DFT results

crystal  symmetry  method  result
Ruddlesden-Popper Ba2ZrO4  -  r2SCAN+rVV10  mass density 6.08 g/cm³; decomposition energy (negative if stable) -8 meV/atom; E_coh 6.57 eV atom⁻¹
ZnTaO3  P-31m  r2SCAN  mass density 6.28 g/cm³; decomposition energy (negative if stable) 119 meV/atom; E_coh 5.98 eV atom⁻¹
Chevrel-phase YbMo6S8  -  r2SCAN  mass density 6.06 g/cm³; decomposition energy (negative if stable) -27 meV/atom; E_coh 5.00 eV atom⁻¹; DOS at EF 0.79 per eV per atom
SrMnO3  Pm-3m  r2SCAN  mass density 5.81 g/cm³; decomposition energy (negative if stable) 38 meV/atom; E_coh 5.30 eV atom⁻¹
MgCoGa  Cmcm  r2SCAN  mass density 5.80 g/cm³; decomposition energy (negative if stable) -28 meV/atom; E_coh 3.30 eV atom⁻¹; DOS at EF 0.37 per eV per atom
LaMnNi2  Cmcm  r2SCAN  mass density 7.12 g/cm³; decomposition energy (negative if stable) 110 meV/atom; E_coh 4.28 eV atom⁻¹; DOS at EF 0.44 per eV per atom
CrVO4  P2/c  r2SCAN+U  mass density 4.81 g/cm³
Ti3NbP5  P21/m  r2SCAN+rVV10  mass density 4.61 g/cm³; decomposition energy (negative if stable) 68 meV/atom; E_coh 5.45 eV atom⁻¹; DOS at EF 0.60 per eV per atom